{"formula": "Mo-Pd-Au compound MoPd2Au2", "sg": "No. 164", "xc": "r2SCAN", "energy above hull [meV/atom]": 71, "cohesive energy [eV/atom]": 4.15, "states at Fermi level [per eV per atom]": 0.85, "unenhanced Sommerfeld coefficient [mJ/(mol K²)]": 10.00, "density [g/cm³]": 14.5, "formation energy with spin-orbit coupling [eV/atom]": -0.019}
{"formula": "barium gold germanide BaAu3Ge", "sg": "No. 129", "xc": "r2SCAN", "energy above hull [meV/atom]": 0.0, "cohesive energy [eV/atom]": 3.82, "states at Fermi level [per eV per atom]": 0.49, "unenhanced Sommerfeld coefficient [mJ/(mol K²)]": 5.80, "density [g/cm³]": 11.32, "formation energy with spin-orbit coupling [eV/atom]": -0.578}
{"formula": "strontium osmium oxide Sr7Os4O19", "sg": "No. 12", "xc": "r2SCAN", "energy above hull [meV/atom]": 0.0, "cohesive energy [eV/atom]": 5.52, "states at Fermi level [per eV per atom]": 0.28, "unenhanced Sommerfeld coefficient [mJ/(mol K²)]": 19.5, "density [g/cm³]": 7.14, "formation energy with spin-orbit coupling [eV/atom]": -2.219}
{"formula": "palladium tin antimonide Pd14SnSb", "sg": "No. 123", "xc": "r2SCAN", "energy above hull [meV/atom]": 22, "cohesive energy [eV/atom]": 4.19, "states at Fermi level [per eV per atom]": 0.77, "unenhanced Sommerfeld coefficient [mJ/(mol K²)]": 29.1, "density [g/cm³]": 11.6, "formation energy with spin-orbit coupling [eV/atom]": -0.232}
{"formula": "Sc6CO5", "sg": "C2/m", "xc": "r2SCAN", "energy above hull [meV/atom]": 14, "cohesive energy [eV/atom]": 6.70, "states at Fermi level [per eV per atom]": 0.30, "unenhanced Sommerfeld coefficient [mJ/(mol K²)]": 8.5, "density [g/cm³]": 4.44}
{"formula": "calcium scandium telluride Ca4ScTe5", "sg": "No. 139", "xc": "r2SCAN+rVV10", "energy above hull [meV/atom]": 50, "cohesive energy [eV/atom]": 4.32, "states at Fermi level [per eV per atom]": 0.26, "unenhanced Sommerfeld coefficient [mJ/(mol K²)]": 6.2, "density [g/cm³]": 4.62, "formation energy with spin-orbit coupling [eV/atom]": -1.755}
{"formula": "lanthanum titanium iridium phosphide La2TiIr4P3", "sg": "No. 115", "xc": "r2SCAN", "energy above hull [meV/atom]": 113, "cohesive energy [eV/atom]": 6.22, "states at Fermi level [per eV per atom]": 0.49, "unenhanced Sommerfeld coefficient [mJ/(mol K²)]": 11.5, "density [g/cm³]": 11.35, "formation energy with spin-orbit coupling [eV/atom]": -1.085}
{"formula": "Zr-Ni-Au-Al compound Zr2NiAu3Al2", "sg": "No. 156", "xc": "r2SCAN", "energy above hull [meV/atom]": 52, "cohesive energy [eV/atom]": 4.80, "states at Fermi level [per eV per atom]": 0.44, "unenhanced Sommerfeld coefficient [mJ/(mol K²)]": 8.24, "density [g/cm³]": 10.52, "formation energy with spin-orbit coupling [eV/atom]": -0.649}
{"formula": "Sc-Cr-Rh-In compound ScCrRh4In2", "sg": "No. 123", "xc": "r2SCAN", "energy above hull [meV/atom]": 3, "cohesive energy [eV/atom]": 4.89, "states at Fermi level [per eV per atom]": 0.49, "unenhanced Sommerfeld coefficient [mJ/(mol K²)]": 9.28, "density [g/cm³]": 9.72}
{"formula": "cobalt niobium telluride CoNbTe2", "sg": "No. 64", "xc": "r2SCAN+rVV10", "energy above hull [meV/atom]": 78, "cohesive energy [eV/atom]": 4.57, "states at Fermi level [per eV per atom]": 0.54, "unenhanced Sommerfeld coefficient [mJ/(mol K²)]": 5.12, "density [g/cm³]": 7.44, "formation energy with spin-orbit coupling [eV/atom]": -0.366}
{"formula": "Y6As2PSe3", "sg": "No. 12", "xc": "r2SCAN", "energy above hull [meV/atom]": 0.0, "cohesive energy [eV/atom]": 5.46, "states at Fermi level [per eV per atom]": 0.33, "unenhanced Sommerfeld coefficient [mJ/(mol K²)]": 9.4, "density [g/cm³]": 5.46}
{"formula": "PdSbS", "sg": "No. 29", "xc": "r2SCAN", "energy above hull [meV/atom]": 29, "cohesive energy [eV/atom]": 3.62, "states at Fermi level [per eV per atom]": 0.52, "unenhanced Sommerfeld coefficient [mJ/(mol K²)]": 3.66, "density [g/cm³]": 7.09, "formation energy with spin-orbit coupling [eV/atom]": -0.413}
{"formula": "mercury cadmium selenide Hg3CdSe4", "sg": "No. 121", "xc": "r2SCAN+rVV10", "energy above hull [meV/atom]": 22, "cohesive energy [eV/atom]": 2.15, "states at Fermi level [per eV per atom]": 0.003, "unenhanced Sommerfeld coefficient [mJ/(mol K²)]": 0.064, "density [g/cm³]": 7.41, "formation energy with spin-orbit coupling [eV/atom]": -0.359}
{"formula": "HfVS4", "sg": "C2/m", "xc": "r2SCAN+rVV10", "energy above hull [meV/atom]": 86, "cohesive energy [eV/atom]": 5.34, "states at Fermi level [per eV per atom]": 0.26, "unenhanced Sommerfeld coefficient [mJ/(mol K²)]": 3.66, "density [g/cm³]": 4.92, "formation energy with spin-orbit coupling [eV/atom]": -1.355}
{"formula": "Cr2CoIr", "sg": "I4/mmm", "xc": "r2SCAN", "energy above hull [meV/atom]": 102, "cohesive energy [eV/atom]": 4.73, "states at Fermi level [per eV per atom]": 1.00, "unenhanced Sommerfeld coefficient [mJ/(mol K²)]": 9.44, "density [g/cm³]": 11.5, "formation energy with spin-orbit coupling [eV/atom]": -0.025}
{"formula": "Er-Ni-Sn compound Er2Ni2Sn", "sg": "No. 127", "xc": "r2SCAN", "remark": "4f levels left out", "energy above hull [meV/atom]": 18, "states at Fermi level [per eV per atom]": 0.54, "unenhanced Sommerfeld coefficient [mJ/(mol K²)]": 6.35, "density [g/cm³]": 9.98, "formation energy with spin-orbit coupling [eV/atom]": -0.621}
{"formula": "Sr-Au-Zn-In compound Sr2Au4ZnIn3", "sg": "No. 115", "xc": "r2SCAN", "energy above hull [meV/atom]": 42, "cohesive energy [eV/atom]": 3.17, "states at Fermi level [per eV per atom]": 0.48, "unenhanced Sommerfeld coefficient [mJ/(mol K²)]": 11.3, "density [g/cm³]": 9.37, "formation energy with spin-orbit coupling [eV/atom]": -0.589}
{"formula": "La3Zn2Al9", "sg": "Immm", "xc": "r2SCAN", "energy above hull [meV/atom]": 58, "cohesive energy [eV/atom]": 3.78, "states at Fermi level [per eV per atom]": 0.28, "unenhanced Sommerfeld coefficient [mJ/(mol K²)]": 9.2, "density [g/cm³]": 4.53}
{"formula": "Ba2Mg4GeSi3", "sg": "P-4m2", "xc": "r2SCAN", "energy above hull [meV/atom]": 65, "cohesive energy [eV/atom]": 3.26, "states at Fermi level [per eV per atom]": 0.24, "unenhanced Sommerfeld coefficient [mJ/(mol K²)]": 5.6, "density [g/cm³]": 3.60}
{"formula": "AgSbTe", "sg": "No. 12", "xc": "r2SCAN+rVV10", "energy above hull [meV/atom]": 50, "cohesive energy [eV/atom]": 2.85, "states at Fermi level [per eV per atom]": 0.21, "unenhanced Sommerfeld coefficient [mJ/(mol K²)]": 1.50, "density [g/cm³]": 7.10, "formation energy with spin-orbit coupling [eV/atom]": -0.023}
{"formula": "V-Ru-Ir-Zn compound VRuIrZn", "sg": "No. 216", "xc": "r2SCAN", "energy above hull [meV/atom]": 0.0, "cohesive energy [eV/atom]": 5.35, "states at Fermi level [per eV per atom]": 0.14, "unenhanced Sommerfeld coefficient [mJ/(mol K²)]": 1.32, "density [g/cm³]": 12.73, "formation energy with spin-orbit coupling [eV/atom]": -0.453}
{"formula": "Zr6ON", "sg": "R32", "xc": "r2SCAN", "energy above hull [meV/atom]": 6, "cohesive energy [eV/atom]": 6.50, "states at Fermi level [per eV per atom]": 0.72, "unenhanced Sommerfeld coefficient [mJ/(mol K²)]": 13.60, "density [g/cm³]": 6.61}
{"formula": "Tm-Pd-In compound TmPdIn", "sg": "No. 189", "xc": "r2SCAN", "energy above hull [meV/atom]": 0.0, "states at Fermi level [per eV per atom]": 0.68, "unenhanced Sommerfeld coefficient [mJ/(mol K²)]": 4.80, "density [g/cm³]": 10.28}
{"formula": "YPd4In2Ga", "sg": "R-3m", "xc": "r2SCAN", "energy above hull [meV/atom]": 72, "cohesive energy [eV/atom]": 4.21, "states at Fermi level [per eV per atom]": 0.41, "unenhanced Sommerfeld coefficient [mJ/(mol K²)]": 7.68, "density [g/cm³]": 9.48}
{"formula": "rubidium cerium indium selenide Rb4Ce3InSe8", "sg": "No. 166", "xc": "r2SCAN+rVV10", "energy above hull [meV/atom]": 51, "cohesive energy [eV/atom]": 4.28, "states at Fermi level [per eV per atom]": 0.36, "unenhanced Sommerfeld coefficient [mJ/(mol K²)]": 13.8, "density [g/cm³]": 4.91}
{"formula": "K2ReS4", "sg": "P21/m", "xc": "r2SCAN+rVV10", "energy above hull [meV/atom]": 43, "cohesive energy [eV/atom]": 4.08, "states at Fermi level [per eV per atom]": 0.41, "unenhanced Sommerfeld coefficient [mJ/(mol K²)]": 6.72, "density [g/cm³]": 3.46, "formation energy with spin-orbit coupling [eV/atom]": -0.903}
{"formula": "Zr5Si2P2", "sg": "No. 64", "xc": "r2SCAN", "energy above hull [meV/atom]": 0.0, "cohesive energy [eV/atom]": 6.17, "states at Fermi level [per eV per atom]": 0.29, "unenhanced Sommerfeld coefficient [mJ/(mol K²)]": 6.21, "density [g/cm³]": 5.78}
{"formula": "barium magnesium zinc arsenide Ba2MgZnAs4", "sg": "No. 119", "xc": "r2SCAN+rVV10", "energy above hull [meV/atom]": 63, "cohesive energy [eV/atom]": 3.46, "states at Fermi level [per eV per atom]": 0.16, "unenhanced Sommerfeld coefficient [mJ/(mol K²)]": 2.96, "density [g/cm³]": 5.41}
{"formula": "SrZn2InGa", "sg": "Imm2", "xc": "r2SCAN", "energy above hull [meV/atom]": 40, "cohesive energy [eV/atom]": 2.38, "states at Fermi level [per eV per atom]": 0.32, "unenhanced Sommerfeld coefficient [mJ/(mol K²)]": 3.75, "density [g/cm³]": 6.12}
{"formula": "magnesium iridium silicide Mg2Ir3Si", "sg": "No. 166", "xc": "r2SCAN", "energy above hull [meV/atom]": 85, "cohesive energy [eV/atom]": 5.44, "states at Fermi level [per eV per atom]": 0.74, "unenhanced Sommerfeld coefficient [mJ/(mol K²)]": 10.44, "density [g/cm³]": 11.68, "formation energy with spin-orbit coupling [eV/atom]": -0.519}
{"formula": "barium rhodium palladium germanide BaRhPdGe2", "sg": "No. 119", "xc": "r2SCAN", "energy above hull [meV/atom]": 54, "cohesive energy [eV/atom]": 4.58, "states at Fermi level [per eV per atom]": 0.69, "unenhanced Sommerfeld coefficient [mJ/(mol K²)]": 8.15, "density [g/cm³]": 7.42}
{"formula": "Y-Zr-Ni compound YZrNi2", "sg": "No. 38", "xc": "r2SCAN", "energy above hull [meV/atom]": 53, "cohesive energy [eV/atom]": 5.14, "states at Fermi level [per eV per atom]": 0.74, "unenhanced Sommerfeld coefficient [mJ/(mol K²)]": 6.96, "density [g/cm³]": 6.82}